Calculated properties

| crystal | symmetry | case | theory | remark | result | expt. |
|---|---|---|---|---|---|---|
| Sr5Ge4 | Pnma | - | r2SCAN meta-GGA | - | energy above hull 34 meV/atom; cohesive energy 3.38 eV/atom; states at Fermi level 0.51 per eV per atom; unenhanced Sommerfeld coefficient 10.71 mJ/(mol K²); density 4.29 g/cm³ | - |
| GaNi3 | I4/mmm | - | PBEsol+DMFT | - | electronic heat capacity coefficient γ 15.320 mJ/(mol K²) | GaNi3 (Cu3Au type, Pm-3m): Sommerfeld coefficient 24 mJ/(mol K²) |
| AuRhSr2N | P4/mmm | - | PBEsol+DMFT | - | electronic heat capacity coefficient γ 4.390 mJ/(mol K²) | - |
| GeOF2 | Pna21 | - | r2SCAN+rVV10, harmonic | relaxed again to a b axis 9% shorter than its try's | ratio of the lowest phonon gap's upper edge to its lower (1 if there is no gap) by r2SCAN 1.44; zero-point energy by r2SCAN 66.3 meV per atom; vibrational entropy at 298 K by r2SCAN 102.8 J/(mol K) | - |
| La2FeGaC | P4/mmm | on the lattice of Sc2FeGaC | PBEsol+DMFT | - | electronic heat capacity coefficient γ 10.575 mJ/(mol K²) | - |
| NiPtW2 | Pmm2 | - | PBEsol+DMFT | - | electronic heat capacity coefficient γ 6.948 mJ/(mol K²) | - |
| AgRhS2 | P21/m | - | r2SCAN meta-GGA | - | isochoric heat capacity (50 K) 24.4 J/(mol K); isochoric heat capacity (100 K) 47.6 J/(mol K); isochoric heat capacity (200 K) 77.2 J/(mol K); isochoric heat capacity (298 K) 88.4 J/(mol K); isochoric heat capacity (600 K) 96.8 J/(mol K); isochoric heat capacity (1000 K) 98.8 J/(mol K) | - |
| NiSrSe3 | P63mc | - | PBEsol+DMFT | - | electronic heat capacity coefficient γ 10.800 mJ/(mol K²) | - |
| δ-ULu6O12 | - | - | r2SCAN meta-GGA | - | isochoric heat capacity (50 K) 78 J/(mol K); isochoric heat capacity (100 K) 177 J/(mol K); isochoric heat capacity (200 K) 312 J/(mol K); isochoric heat capacity (298 K) 380 J/(mol K); isochoric heat capacity (600 K) 446 J/(mol K); isochoric heat capacity (1000 K) 464 J/(mol K) | - |
| Pd2CoTi | P4/mmm | - | r2SCAN meta-GGA | - | energy above hull 83 meV/atom; cohesive energy 4.83 eV/atom; states at Fermi level 0.46 per eV per atom; unenhanced Sommerfeld coefficient 4.32 mJ/(mol K²); density 9.59 g/cm³ | - |
| Pd7Ag | Fm-3m | - | r2SCAN meta-GGA | - | energy above hull 3 meV/atom; cohesive energy 3.96 eV/atom; states at Fermi level 1.14 per eV per atom; unenhanced Sommerfeld coefficient 21.44 mJ/(mol K²); density 11.63 g/cm³ | - |
| Au6Mn | P4/mmm | - | r2SCAN meta-GGA | - | energy above hull 70 meV/atom; cohesive energy 3.47 eV/atom; states at Fermi level 0.31 per eV per atom; unenhanced Sommerfeld coefficient 5.18 mJ/(mol K²); density 15.79 g/cm³; formation energy with spin-orbit coupling -0.078 eV/atom | - |
| Ga3InPt4Sr2 | P-4m2 | - | r2SCAN meta-GGA | - | energy above hull 12 meV/atom; cohesive energy 4.62 eV/atom; states at Fermi level 0.44 per eV per atom; unenhanced Sommerfeld coefficient 10.5 mJ/(mol K²); density 10.31 g/cm³; formation energy with spin-orbit coupling -0.869 eV/atom | - |
| RhLaB | Cmmm | - | PET-MAD, harmonic, on a structure that the potential relaxed and DFT didn't | - | ratio of the lowest phonon gap's upper edge to its lower (1 if there is no gap) by a learned potential 1.02; zero-point energy by a learned potential 47.3 meV per atom; vibrational entropy at 298 K by a learned potential 104.1 J/(mol K) | - |
| Sn9Te74S17 glass (at.%) | - | - | r2SCAN+rVV10 | a learned potential made the glass | vibrational entropy at 300 K 5.76 k_B per atom; zero-point energy 20.5 meV/atom | - |
| Al9Zn2Ca3 | Immm | - | r2SCAN meta-GGA | - | energy above hull 64 meV/atom; cohesive energy 3.20 eV/atom; states at Fermi level 0.31 per eV per atom; unenhanced Sommerfeld coefficient 10.2 mJ/(mol K²); density 2.97 g/cm³ | - |